Ti4Ni2O in #227
functional: B3LYP
unit cell volume: 1473 Å³
number of atoms in the cell: 112
volume per atom: 13.15 Å³

hafnium germanate (HfGeO4) in #14
functional: DFT (PBEsol)
conventional cell volume: 131.8 Å³
number of formula units Z: 2

Zn3Ge3N4 in #24
functional: DFT (r2SCAN)
cell volume (Z = 8): 1025 Å³

W6IrAl in #200
functional: MS-B86bl
unit cell volume (Z = 1): 123.1 Å³
volume per atom: 15.39 Å³